First-principles data

Calculations on MgGeTeO6 in P-31c with DFT (r2SCAN) yield an elastic tensor component C$_{11}$ of 332 GPa, an elastic tensor component C$_{12}$ of 135 GPa, an elastic tensor component C$_{13}$ of 58.8 GPa, an elastic tensor component C$_{33}$ of 173 GPa, an elastic tensor component C$_{44}$ of 59.9 GPa and an elastic tensor component C$_{15}$ of -4.4 GPa.
Calculations on Sr5Ga2N4 in Cmce with DFT (r2SCAN) yield a bulk/shear modulus ratio of 1.62, a v$_{l}$ of 4.78 km/s, a transverse sound velocity of 2.78 km/s, a Debye-averaged speed of sound of 3.08 km/s, a characteristic Debye temperature Θ of 332 K and a lower limit of lattice thermal conductivity of 0.75 W/(m K).